Calculations on hexagonal N2SeSn4Te (P-6m2) with HSE12 yield a cell volume (8 atoms) of 162.7 Å³ and a volume per atom of 20.34 Å³. Calculations on tetragonal Ru2Sc3 (I4/mmm) with r²SCAN yield a unit cell volume (Z = 2) of 183.2 Å³. With r2SCAN+D3(BJ), we obtain for monoclinic BiInS (C2/m) a volume of the conventional unit cell (Z = 4) of 361.3 Å³ and a volume per atom of 30.11 Å³. Calculations on Si7PH7 (P1) with r2SCAN+rVV10 yield a cell volume V of 227.1 Å³ and a number of formula units Z of 1. Calculations on orthorhombic Au2Ba3Cu (Pnma) with r²SCAN yield a unit-cell volume of 803.5 Å³ and a number of formula units Z of 4. Calculations on monoclinic Hf4PtSi3 (Pm) with GGA-PBE yield a volume of the unit cell of 143.4 Å³ and a number of formula units Z of 1. Calculations on ScNbO4 (Pmn21) with PET-OMAD-S+D3(BJ) (machine-learned potential) yield a unit cell volume of 133.0 Å³ and a number of atoms in the cell of 12. Calculations on trigonal AsKLa2Se2 (P-3m1) with r2SCAN+rVV10 yield a conventional cell volume (6 atoms) of 186.1 Å³ and a volume per atom of 31.02 Å³. With DFT-LDA, we obtain for monoclinic GeSe4W (P2/m) a volume of the unit cell of 129.9 Å³, a number of atoms in the cell of 6 and a volume per atom of 21.65 Å³. With GGA-PBE, we obtain for tetragonal ClOY (P4/nmm) a unit cell volume (Z = 2) of 103.2 Å³ and a volume per atom of 17.21 Å³. Calculations on triclinic B3RbS5 (P1) with MACE-MPA-0 (machine-learned potential) yield a conventional cell volume of 203.2 Å³ and a number of formula units Z of 1. With r²SCAN, we obtain for tetragonal Cu2NiZn (P4/mmm) a unit cell volume of 45.96 Å³, a number of formula units Z of 1 and a volume per atom of 11.49 Å³. Calculations on ThOSe (P4/nmm) with MACE-MPA-0 (machine-learned potential) yield a unit cell volume of 114.3 Å³ and a number of atoms in the cell of 6. Calculations on trigonal C3NbTa2 (P-3m1) with GGA-PBE yield a volume of the conventional unit cell of 66.70 Å³ and a number of atoms in the cell of 6. Calculations on cubic GeSn (F-43m) with GFN1-xTB (tight binding) yield a unit cell volume of 226.2 Å³ and a number of formula units Z of 4. Calculations on monoclinic C2MoTh2 (C2/m) with r²SCAN yield a unit-cell volume of 374.6 Å³, a number of atoms in the cell of 20 and a volume per atom of 18.73 Å³. Calculations on BaAl2TeO6 (P-1) with r²SCAN yield a unit cell volume of 1094 Å³ and a number of formula units Z of 8. With r2SCAN+rVV10, we obtain for Y6In2O (Fm-3m) a unit cell volume (Z = 4) of 900.0 Å³ and a volume per atom of 25.00 Å³. With LAK, we obtain for hexagonal C2GeHf4P (P-6m2) a unit cell volume of 126.4 Å³ and a number of formula units Z of 1. With r²SCAN, we obtain for SiGe7 (I-42m) a cell volume of 359.1 Å³ and a number of atoms in the cell of 16. With r²SCAN, we obtain for tetragonal Cu2Ge2Zr (I4/mmm) a cell volume V of 154.1 Å³ and a number of atoms in the cell of 10. Calculations on monoclinic AsIn6Sb5 (Cm) with PET-OMat-S (machine-learned potential) yield a volume of the conventional unit cell of 848.3 Å³, a number of formula units Z of 2 and a volume per atom of 35.35 Å³. With r2SCAN+U, we obtain for La4Fe3O12 (P-1) a volume of the unit cell of 238.6 Å³, a number of formula units Z of 1 and a volume per atom of 12.56 Å³. With r²SCAN, we obtain for orthorhombic FeSc2Si2 (Immm) a unit cell volume of 158.9 Å³ and a number of formula units Z of 2. Calculations on MoC (F-43m) with GGA-PBE yield a volume of the conventional unit cell (Z = 4) of 103.8 Å³. With PBEsol+D3, we obtain for cubic Ca6GeO2Sn (Fm-3m) a unit-cell volume (40 atoms) of 829.1 Å³. With GGA-PBE, we obtain for Nb3Ni4B7 (Cmcm) a unit cell volume (56 atoms) of 529.8 Å³. Calculations on monoclinic AlPt5 (C2/m) with MEAM (force field) yield a volume of the conventional unit cell (Z = 2) of 177.1 Å³. With r²SCAN, we obtain for trigonal CoP4PtW2 (P-3m1) a unit cell volume of 112.5 Å³, a number of formula units Z of 1 and a volume per atom of 14.06 Å³. With MACE-MPA-0 (machine-learned potential), we obtain for rhombohedral CNNaO (R3m) a unit cell volume (hexagonal axes) of 180.6 Å³ and a number of formula units Z of 3. With rVV10, we obtain for C2INO (P-1) a volume of the unit cell (10 atoms) of 204.3 Å³. Calculations on monoclinic Hf2PtSe4Te2 (Cm) with r2SCAN+D3(BJ) yield a unit cell volume of 463.6 Å³ and a number of formula units Z of 2.